Calculated properties

DFT (r2SCAN) run on tetragonal Fe2Co5AlB2 [P4/mbm] finished: convex hull distance ΔE_hull = 83 meV per atom, cohesive energy = 5.13 eV per atom, density of states at the Fermi level = 0.29 per eV per atom, γ_band = 6.9 mJ/(mol K²), mass density = 7.55 g cm⁻³
DFT (r2SCAN) run on tetragonal CaAu4Cd2 [I4/mmm] finished: convex hull distance ΔE_hull = 0.0 meV per atom, cohesive energy = 3.05 eV per atom, density of states at the Fermi level = 0.27 per eV per atom, γ_band = 4.41 mJ/(mol K²), mass density = 12.3 g cm⁻³, E_form (SOC) = -0.490 eV per atom
DFT (r2SCAN) run on tetragonal Y2CuAg [P4/mmm] finished: convex hull distance ΔE_hull = 12 meV per atom, cohesive energy = 4.02 eV per atom, density of states at the Fermi level = 0.55 per eV per atom, γ_band = 5.20 mJ/(mol K²), mass density = 6.51 g cm⁻³
DFT (r2SCAN) run on orthorhombic Ta2Mo [Cmcm] finished: convex hull distance ΔE_hull = 5 meV per atom, cohesive energy = 7.33 eV per atom, density of states at the Fermi level = 0.76 per eV per atom, γ_band = 5.37 mJ/(mol K²), mass density = 14.81 g cm⁻³, E_form (SOC) = -0.158 eV per atom
DFT (r2SCAN) run on monoclinic La2ReOs2B5 [C2] finished: convex hull distance ΔE_hull = 0.0 meV per atom, cohesive energy = 6.79 eV per atom, density of states at the Fermi level = 0.19 per eV per atom, γ_band = 4.6 mJ/(mol K²), mass density = 10.14 g cm⁻³, E_form (SOC) = -0.519 eV per atom
DFT (r2SCAN) run on tetragonal Ag4Zn3 [I4/mmm] finished: convex hull distance ΔE_hull = 19 meV per atom, cohesive energy = 2.30 eV per atom, density of states at the Fermi level = 0.26 per eV per atom, γ_band = 4.27 mJ/(mol K²), mass density = 9.39 g cm⁻³
DFT (r2SCAN) run on monoclinic BaPtSi [P21/c] finished: convex hull distance ΔE_hull = 80 meV per atom, cohesive energy = 5.13 eV per atom, density of states at the Fermi level = 0.37 per eV per atom, γ_band = 2.61 mJ/(mol K²), mass density = 7.73 g cm⁻³, E_form (SOC) = -0.982 eV per atom
DFT (r2SCAN) run on tetragonal Sr2Pt7ZnP3 [I-4m2] finished: convex hull distance ΔE_hull = 8 meV per atom, cohesive energy = 5.12 eV per atom, density of states at the Fermi level = 0.41 per eV per atom, γ_band = 12.7 mJ/(mol K²), mass density = 12.51 g cm⁻³, E_form (SOC) = -0.857 eV per atom